Task: estimate the PBE+D4 result for LiNO3 (R-3c) (+2.4% biaxial strain in the (0001) plane).
Answer: energy relative to the unstrained structure 3.888 meV atom⁻¹ and mean biaxial stress (tension positive) 2.493 GPa

Q: What does r2SCAN+rVV10 give for RaCu (R3̄m)?
A: The sliding barrier ΔE_slide is 0.81 meV/Å^2 and the sliding energy barrier (higher value if there are two interlayer gaps) is 0.81 meV/Å^2.

Task: estimate the EAM (force field) result for AgCuAl₆ (P4/mmm).
Answer: lowest optical phonon frequency at Γ (imaginary shown as negative) 90.40 1/cm

Q: What does r2SCAN meta-GGA give for pyrochlore Mn₂In₂O₇?
A: The formation energy from the elements is -2.0 eV/atom.

Task: estimate the DFT (PBE) result for Na3Mo2Cl9 (R32).
Answer: cell volume per atom 27 Å3/atom

Task: estimate the r2SCAN meta-GGA result for UFeSi (Pnma).
Answer: energy released on reaction with ice 3.57 eV per molecule

Task: estimate the DFT (PBEsol) result for löllingite (iron diarsenide).
Answer: calculated Eg^dir 0.476 eV

Q: What does PBEsol+DMFT at 600 K give for Y₂Mn₂O₅ (C2/m) (double counting: following, kelvin: 600)?
A: The magnetic-ion character at the poorer band edge in DMFT, set to 0 if gapless or if a wide band determines the gap is 11 % and the DMFT lasting moment m averaged over the Mn sites is 4.8 μ_B.

In experiments on unstrained PbSe (cubic, Fm-3m), the band gap is 0.27 eV (300 K).
Task: estimate the GW (G₀W₀@PBE) result for rock-salt lead monoselenide (+0.75% biaxial strain in the (001) plane).
Answer: calculated E_gap 0.6 eV

Q: What does PET-OMAD-S (machine-learned potential) give for Li8S3O (Pm-3m)?
A: The cell volume per atom is 13 Å3/atom.

Task: estimate the r2SCAN meta-GGA result for sodium tellurate(IV) (P2₁/c).
Answer: ρ_calc 4.26 g cm⁻³, signed distance to the hull of all other phases (positive above) -59 meV atom⁻¹ and cohesive energy 3.78 eV/atom

Task: estimate the r2SCAN meta-GGA result for Ga₃Al (Pmn2₁).
Answer: ρ_calc 5.08 g cm⁻³, signed distance to the hull of all other phases (positive above) 25 meV atom⁻¹, cohesive energy 3.00 eV/atom and DOS at the Fermi level 0.12 per eV per atom